Calculations on Si_Al in AlMg2CuSe4 (I-42m, no. 121) (at the chemical potential limit most favorable to the defect) with r²SCAN with HSE06 band edges (remark: further charges may be stable) yield a formation energy with Fermi level at valence band top (charge +1) of -0.50 eV, a formation energy with Fermi level at valence band top (charge 0) of 1.71 eV and a formation energy with Fermi level at valence band top (charge -1) of 3.90 eV.

With r²SCAN with HSE06 band edges, we obtain for Al_Sn in SnCa2O4 (Imma, no. 74) (at the chemical potential limit most favorable to the defect) (remark: further charges may be stable) a formation energy with Fermi level at valence band top (charge 0) of 1.94 eV and a formation energy with Fermi level at valence band top (charge -1) of 3.43 eV.

Calculations on As_Se in cristobalite-like GeSe2 (I-42d, no. 122) (at the chemical potential limit most favorable to the defect) with r²SCAN+rVV10 with HSE06 band edges yield a formation energy with Fermi level at valence band top (charge +1) of 0.61 eV, a formation energy with Fermi level at valence band top (charge 0) of 0.95 eV and a formation energy with Fermi level at valence band top (charge -1) of 2.21 eV.

Calculations on O vacancy in CsBaB3O6 (P321) (site 6g at 0.09 0.5 0.7, in the growth that favours it most) with r²SCAN with HSE06 band edges (remark: further charges may be stable) yield a formation energy with Fermi level at valence band top (charge +2) of -3.58 eV, a formation energy with Fermi level at valence band top (charge +1) of -0.73 eV and a formation energy with Fermi level at valence band top (charge 0) of 2.06 eV.